First-principles data

formula; space group; case; functional; remark; result
orthorhombic Au6InSb; Pmm2; uniaxial [100] strain of -3%; PBEsol; doubtful: the k-mesh, or the interpolation on it, may be too coarse; average DOS within approximately ±0.2 eV of the Fermi level 0.325 states/eV per atom
monoclinic MnS4Sn; P2/m; -; optB88-vdW; -; "average DOS within approximately ±0.2 eV of the Fermi level 0.148 states/eV per atom; electron spin polarization in an energy window around EF -9.24 %; largest single-site spin moment (m_max) 2.875 μB"
tetragonal Se5SnZn4; I4/mmm; -; HSE06; -; average DOS within approximately ±0.2 eV of the Fermi level 0.134 states/eV per atom
trigonal Ga3NPSb; P3m1; -; PBEsol; doubtful; average DOS within approximately ±0.2 eV of the Fermi level 0.209 states/eV per atom
tetragonal Al4ScY3(110) slab; P4/mmm; film 7.4 angstroms in thickness; AM05; -; average DOS within approximately ±0.2 eV of the Fermi level 1.033 states/eV per atom
Y4AgZn; P4/mmm; -; SCAN+rVV10; -; average DOS within approximately ±0.2 eV of the Fermi level 1.351 states/eV per atom
orthorhombic Sc2Se4Ti; Cmmm; at the lattice parameters of Sc2HfSe4; LDA; -; average DOS within approximately ±0.2 eV of the Fermi level 0.728 states/eV per atom
hexagonal Al4MgSr; P6/mmm; uniaxial [11-20] strain of -2%; SCAN; -; average DOS within approximately ±0.2 eV of the Fermi level 0.419 states/eV per atom
tetragonal BiNiPd6; P4/mmm; uniaxial [001] strain of -1%; MS-B86bl; -; "average DOS within approximately ±0.2 eV of the Fermi level 0.996 states/eV per atom; electron spin polarization in an energy window around EF -39.79 %; largest single-site spin moment (m_max) 1.161 μB"
TaNb2RuN4; P3m1; -; N12; -; average DOS within approximately ±0.2 eV of the Fermi level 0.500 states/eV per atom
MnP-type iron arsenide(001) slab; Pnma; film 5.9 angstroms in thickness; HSEsol; not the ground state; "average DOS within approximately ±0.2 eV of the Fermi level 0.198 states/eV per atom; electron spin polarization in an energy window around EF -22.37 %; largest single-site spin moment (m_max) 2.938 μB"
Sb2SnTi6; -; (10-10)-oriented slab, ≈12-Å-thick layer with the outermost Ti substituted by Ta, indices in the ordered crystal's lattice basis; LDA; -; average DOS within approximately ±0.2 eV of the Fermi level 0.923 states/eV per atom